Compound	Space group	Method	Cell volume V (Z = 1) [Å³]
MoPd6Zn	P4/mmm	PET-OMat-S (machine-learned potential)	120.4